Calculated properties

compound; space group; functional; remark; result
HfZrO4; P21; DFT (PBE); -; "volume of the unit cell (12 atoms) 142.2 Å³; volume per atom 11.85 Å³"
Zr2Hf3Ir; R-3m; DFT (PBEsol); -; "unit cell volume (hexagonal axes) 371.7 Å³; number of atoms in the cell 18; volume per atom 20.65 Å³"
Tb2CI2; P-3m1; optB86b-vdW; -; unit cell volume (5 atoms) 134.8 Å³
Ti4CP2; Pbam; r2SCAN meta-GGA; -; "volume of the conventional unit cell (14 atoms) 200.5 Å³; volume per atom 14.32 Å³"
Fe2NiW; P4/mmm; r2SCAN meta-GGA; -; "cell volume (Z = 1) 47.44 Å³; volume per atom 11.86 Å³"
CoCuGe2; Pmn2_1; PET-OMat-S (machine-learned potential); -; "volume of the unit cell 113.0 Å³; number of formula units Z 2; volume per atom 14.12 Å³"
CrNi5P; P4/mmm; MACE-MPA-0 (machine-learned potential); -; "cell volume (Z = 1) 80.99 Å³; volume per atom 11.57 Å³"
BaAuBi; P-6m2; r2SCAN+rVV10; -; "volume of the unit cell 97.71 Å³; number of atoms in the cell 3"
Mg6In2N; Fm-3m; r2SCAN meta-GGA; -; cell volume V (36 atoms) 689.7 Å³
LiScN2O7; C2; DFT (PBE); -; "unit cell volume (22 atoms) 225.7 Å³; volume per atom 10.26 Å³"
MgAg6Al; P4/mmm; GAM; -; unit cell volume (Z = 1) 147.2 Å³
CaCuGe2O6; C2/c; r2SCAN meta-GGA; -; "unit cell volume 526.4 Å³; number of formula units Z 4"
MgGeP2; Amm2; PET-OMat-S (machine-learned potential); -; "conventional cell volume 738.6 Å³; number of formula units Z 8; volume per atom 23.08 Å³"
Ba2SeH2; P-3m1; DFT (PBEsol); -; "cell volume V (5 atoms) 131.7 Å³; volume per atom 26.33 Å³"
Mg6CdZnO8; Cmmm; MACE-MPA-0 (machine-learned potential); -; "unit cell volume 329.7 Å³; number of formula units Z 2"
Al2AsP; P-4m2; GFN1-xTB (tight binding); -; "unit cell volume 85.80 Å³; number of formula units Z 1"
B2 MgSc; Pm-3m; DFT (PBEsol); -; "volume of the unit cell 45.25 Å³; number of formula units Z 1; volume per atom 22.63 Å³"
Zr5C4O; R-3m; r2SCAN meta-GGA; -; "volume of the conventional unit cell (hexagonal axes) 388.5 Å³; number of formula units Z 3; volume per atom 12.95 Å³"
LiGdS2O8; P-4n2; PBE+U; -; "unit cell volume 355.0 Å³; number of formula units Z 2"
Na7TaO6; R3; MACE-MPA-0+D3(BJ) (machine-learned potential); -; unit cell volume (hexagonal axes, 42 atoms) 547.0 Å³
Ni2GaSi3; P-4m2; r2SCAN meta-GGA; -; conventional cell volume (6 atoms) 79.80 Å³
Al3GaN4; P3m1; DFT (PBEsol); -; "cell volume (8 atoms) 85.52 Å³; volume per atom 10.69 Å³"
CaZnSi2N4; I-4; r2SCAN meta-GGA; -; "unit-cell volume 180.2 Å³; number of atoms in the cell 16; volume per atom 11.26 Å³"
Tl2Se3(PF6)2; P1; r2SCAN+rVV10; -; "cell volume 335.2 Å³; number of formula units Z 1"
Ag5Au4Zn4; I4/m; r2SCAN meta-GGA; -; "unit cell volume 424.3 Å³; number of atoms in the cell 26; volume per atom 16.32 Å³"
Li13Mn17O40; P-1; r2SCAN+U; -; unit cell volume (70 atoms) 672.0 Å³
LuAl3O6; R3; DFT (PBEsol); -; "volume of the conventional unit cell (hexagonal axes) 286.6 Å³; number of atoms in the cell 30; volume per atom 9.552 Å³"
Mg2LuNbO6; R3; DFT (PBEsol); -; "unit cell volume (hexagonal axes) 341.5 Å³; number of atoms in the cell 30; volume per atom 11.38 Å³"
WC-type ZrS; -; optB88-vdW; -; "cell volume 36.26 Å³; number of atoms in the cell 2"
TlCdAsS3; C2/m; r2SCAN+rVV10; -; "unit cell volume (24 atoms) 593.3 Å³; volume per atom 24.72 Å³"
TiNb2PtCu6; P4mm; DFT-LDA; -; "conventional cell volume (Z = 1) 130.7 Å³; volume per atom 13.07 Å³"
CaTiMnP2; I-4m2; r2SCAN meta-GGA; doubtful: it relaxed to a cell whose proportions differ from the given one's by over 8%; "volume of the unit cell 184.3 Å³; number of atoms in the cell 10; volume per atom 18.43 Å³"